According to optB88-vdW, Hf₂PtTe₆ in P3̄m1, trigonal has a density of states within about 0.2 eV of the Fermi level of 0.199 states/eV per atom.
According to HSE06, P on Te's site next to a vacancy of Te in zinc-blende CdTe in F-43m (remark: the host may rearrange around P_Te–v_Te(-1)) has a binding energy (positive if they attract) (Fermi level at the conduction band's bottom) of 0.19 eV.
At the MACE-MPA-0 (machine-learned potential) level, CsRbPtC2 in P3m1 (remark: without LO-TO splitting) shows a top optical phonon of 1766 cm-1.
At the HSE06 level, LaInGa in P63/mmc (remark: doubtful: it includes the strain energy of another functional's geometry) shows an energy of formation of -0.65 eV/atom.
At the r²SCAN level, CsCl-type LaIn shows a mean Bader charge (La) of 1.19 e and a mean Bader charge (In) of -1.19 e.
At the r²SCAN level, Sc₂Mg₃Ag₂Au in P4̄m2, tetragonal shows a unscreened plasma energy of free electrons of 4.57 eV, a least unscreened plasma energy over polarisations of 4.09 eV, a lowest plasmon of 11.42 eV, a plasmonic quality −ε1/ε2 at 633 nm of 0.34, a sunlight absorbed by an opaque piece of 37 % and a daylight through a 10 nm film of 38 %.
According to PBEsol, the (202̄1) ZrTa₂N₂ surface in P6₃/mmc, hexagonal has a work function of 3.72 eV.
According to r²SCAN, ScRu6Al5 in Immm has a states at the Fermi level of 0.88 per eV per atom.
At the r2SCAN+rVV10 level, glassy Ge₁₁As₁₃Sb₅Te₇₁ (remark: a learned potential made the glass) shows a density of 5.525 g/cm³, a Young's modulus of 18.798 GPa, a mean coordination of 2.512, a mean bond length of 2.719 Å and a formation energy of 0.080 eV/atom.
At the HSE06 with spin–orbit coupling level, p-type transport in ABW-type LiZnPO₄·H₂O (remark: The holes are so heavy that they may hop rather than move in bands, which the calculation assumes) shows a Seebeck coefficient at 300 K (doping 1e+18 per cm³) of 757 μV/K, a Seebeck coefficient at 300 K (doping 1e+19 per cm³) of 559 μV/K, a Seebeck coefficient at 300 K (doping 1e+20 per cm³) of 361 μV/K and a Seebeck coefficient at 300 K (doping 1e+21 per cm³) of 163 μV/K.
According to r²SCAN, TlSr₂Al₂F₁₁ in I4/mmm, tetragonal has a distance to the next valence band of 1.14 eV.
According to r2SCAN with HSE06 band edges, hydrogen in an interstitial position in CaZnOS (calcium zinc oxysulfide) in P6₃mc, hexagonal (in the growth that favours it most) has a formation energy with Fermi level at valence band top (charge +1) of -0.69 eV and a formation energy with Fermi level at valence band top (charge -1) of 4.78 eV.
According to r2SCAN with HSE06 band edges, a sulfur-on-boron antisite in NaBS₂ (sodium metathioborate) in R3̄c, rhombohedral has a zero phonon line (electron capture at charge 0) of 1.91 eV, a relaxation energy (electron capture at charge 0) of 0.90 eV, a mean phonon energy (electron capture at charge 0) of 38 meV, a lower bound on the Huang Rhys factor (electron capture at charge 0) of 23.4, a classical barrier to nonradiative capture (electron capture at charge 0) of 0.29 eV and an emission peak if radiative (electron capture at charge 0) of 1.02 eV.
At the r²SCAN level, the (231) Mn₄WN₅ surface in I4̄, tetragonal shows a surface energy of 1.58 J/m2.
According to r2SCAN+U, CsSrCrO₄ in P2₁/m, monoclinic has a hole mass (along b) of 3.8 m_e and a hole mass (at 8° from c) of 13 m_e.
According to r2SCAN+rVV10, PbZrCl₆ in C2/m, monoclinic has an electron mass (at 4° from [101]) of 0.91 m_e, an electron mass (at 6° from [10−1]) of 4.8 m_e and an electron mass (along b) of 12 m_e.